{"formula": "phi-AgIn2", "sg": "No. 140", "case": "substitutional Ca on the In site, 1/16 substitution", "xc": "MS-PBEl", "D(E) averaged from about 0.4 eV below to about 0.4 eV above EF [states/eV per atom]": 0.374}
{"formula": "Ti3Cu2O", "sg": "No. 213", "case": "neutral O self-interstitial, periodic cell with 24 atoms", "xc": "vdW-DF3-opt1", "D(E) averaged from about 0.4 eV below to about 0.4 eV above EF [states/eV per atom]": 0.849}
{"formula": "La2Pd4Sb2AsP", "sg": "No. 11", "case": "SL with (m, n) = (2, 2)", "xc": "OFR2", "D(E) averaged from about 0.4 eV below to about 0.4 eV above EF [states/eV per atom]": 0.392}
{"formula": "Zr8C4O", "sg": "P-4m2", "case": "+1.5% biaxial strain in the (001) plane", "xc": "LDA", "D(E) averaged from about 0.4 eV below to about 0.4 eV above EF [states/eV per atom]": 0.578}
{"formula": "MgCu2SnSe2S2", "sg": "No. 3", "case": "SL with (m, n) = (1, 1)", "xc": "SCAN+rVV10", "D(E) averaged from about 0.4 eV below to about 0.4 eV above EF [states/eV per atom]": 0.178}
{"formula": "Ta3Pd7Au2", "sg": "No. 139", "case": "substitutional W on the Ta site (next to 12 Pd), 1/6 substitution", "xc": "rev-vdW-DF2", "D(E) averaged from about 0.4 eV below to about 0.4 eV above EF [states/eV per atom]": 0.536}
{"formula": "V2MoSe6", "sg": "No. 2", "case": "P-1 ordered phase", "xc": "HSE06+D3(BJ)", "D(E) averaged from about 0.4 eV below to about 0.4 eV above EF [states/eV per atom]": 0.283}
{"formula": "Ca2MgCu4Si3", "sg": "No. 115", "case": "substitutional Bi on the Si site (4-fold site), 1/12 substitution", "xc": "HSEsol", "D(E) averaged from about 0.4 eV below to about 0.4 eV above EF [states/eV per atom]": 0.314}
{"formula": "Y2Ir3Si5", "sg": "No. 15", "xc": "r2SCAN+rVV10+SOC", "D(E) averaged from about 0.4 eV below to about 0.4 eV above EF [states/eV per atom]": 0.332}
{"formula": "ScHfP2", "sg": "I41/amd", "case": "Zr substituting for Hf, 1 in 8", "xc": "HSE06", "D(E) averaged from about 0.4 eV below to about 0.4 eV above EF [states/eV per atom]": 0.267}
{"formula": "Heusler MnRh2Al", "case": "substitutional Ni on the Mn site, 1/8 substitution", "xc": "AM05", "D(E) averaged from about 0.4 eV below to about 0.4 eV above EF [states/eV per atom]": 0.621, "spin polarization near the Fermi level [%]": 57.00, "total spin moment ms of the cell [μB]": 30.61, "maximum local spin moment [μB]": 3.413}
{"formula": "Ba2Ga6SiGe", "sg": "No. 38", "case": "SL with (m, n) = (1, 1)", "xc": "PBEsol", "remark": "doubtful", "D(E) averaged from about 0.4 eV below to about 0.4 eV above EF [states/eV per atom]": 0.271}